Calculated properties

We ran WC on cubic Laves phase HfZn2 and found that its unit cell volume is 373.3 Å³ and its number of formula units Z is 8.